First-principles data

Task: estimate the PET-OMat-S (machine-learned potential) result for SnSi$_3$C$_2$Ge$_2$ (Cmm2, No. 35).
Answer: conventional cell volume (16 atoms) 267.5 Å³

Q: What does r2SCAN give for Eu$_3$AuO$_6$ (P$\bar{1}$, No. 2)?
A: The conventional cell volume is 142.6 Å³ and the number of formula units Z is 1.

Task: estimate the r2SCAN result for NiPd$_2$ (C2/m, No. 12).
Answer: conventional cell volume (Z = 4) 165.8 Å³ and volume per atom 13.82 Å³

Task: estimate the r2SCAN result for CaBi2ZrO6 (R3).
Answer: conventional cell volume (hexagonal axes) 452.8 Å³, number of formula units Z 3 and volume per atom 15.09 Å³

Task: estimate the PET-OMat-S (machine-learned potential) result for CrFeZn2 (P4/mmm) (remark: not the ground state).
Answer: conventional cell volume (Z = 1) 53.95 Å³ and volume per atom 13.49 Å³

Task: estimate the r2SCAN+U+rVV10 result for Cs2MnCrBr6 (I4/mmm).
Answer: conventional cell volume 619.6 Å³ and number of formula units Z 2

Task: estimate the PBEsol result for Heusler ZrCo$_2$Sn (Fm$\bar{3}$m, No. 225).
Answer: conventional cell volume (Z = 4) 238.5 Å³ and volume per atom 14.91 Å³

Task: estimate the rev-vdW-DF2 result for ZrGeTe$_4$ (Cmc2$_1$, No. 36).
Answer: conventional cell volume 710.2 Å³, number of atoms in the cell 24 and volume per atom 29.59 Å³

Q: What does PBEsol give for BAl$_3$As$_4$ (P$\bar{4}$3m, No. 215)?
A: The conventional cell volume (8 atoms) is 163.2 Å³.

Q: What does AM05 give for PtNi$_3$Ge$_4$ (Pm, No. 6)?
A: The conventional cell volume is 111.1 Å³ and the number of atoms in the cell is 8.

Task: estimate the r2SCAN result for K$_2$MgSnO$_4$ (I$\bar{4}$, No. 82).
Answer: conventional cell volume (Z = 2) 269.3 Å³ and volume per atom 16.83 Å³

Q: What does PBE give for GdPtHgZn (F-43m)?
A: The conventional cell volume (Z = 4) is 328.5 Å³.

Q: What does r2SCAN give for Ba$_2$SrCaSeS$_3$ (Pm, No. 6)?
A: The conventional cell volume is 239.4 Å³ and the number of formula units Z is 1.

Q: What does PBEsol give for Au$_4$Si$_3$Sb (I4/mmm, No. 139)?
A: The conventional cell volume is 299.8 Å³ and the number of atoms in the cell is 16.

Task: estimate the r2SCAN result for ordered Sr$_{0.5}$Ca$_{2.5}$Mg (Immm, No. 71).
Answer: conventional cell volume 638.2 Å³, number of atoms in the cell 16 and volume per atom 39.89 Å³

Q: What does AM05 give for Li2AuGe (F-43m)?
A: The conventional cell volume is 235.5 Å³ and the number of formula units Z is 4.

Task: estimate the r2SCAN result for In$_5$Ga$_2$N$_7$ (P2$_1$, No. 4).
Answer: conventional cell volume (28 atoms) 398.7 Å³

Q: What does PBE give for SnSiO$_4$ (I$\bar{4}$m2, No. 119)?
A: The conventional cell volume is 139.2 Å³, the number of formula units Z is 2 and the volume per atom is 11.60 Å³.

Q: What does MACE-MPA-0 (machine-learned potential) give for AsP$_4$TaO$_{10}$ (Pc, No. 7)?
A: The conventional cell volume is 484.0 Å³, the number of atoms in the cell is 32 and the volume per atom is 15.13 Å³.

Task: estimate the PBEsol result for Rb$_4$ZnCdPbSn (Cm, No. 8).
Answer: conventional cell volume (16 atoms) 632.6 Å³

Q: What does BEEF-vdW give for MgRhIn$_2$ (Fm$\bar{3}$m, No. 225)?
A: The conventional cell volume (16 atoms) is 309.1 Å³ and the volume per atom is 19.32 Å³.

Task: estimate the LDA result for Ga4BP5 (R3m).
Answer: conventional cell volume (hexagonal axes) 544.6 Å³ and number of formula units Z 3

Task: estimate the r2SCAN result for Ca$_2$OS (Pmmn, No. 59).
Answer: conventional cell volume (8 atoms) 154.2 Å³

Q: What does HSE06 give for BaCa$_2$Ag$_3$O$_6$ (C2/m, No. 12)?
A: The conventional cell volume is 353.3 Å³ and the number of atoms in the cell is 24.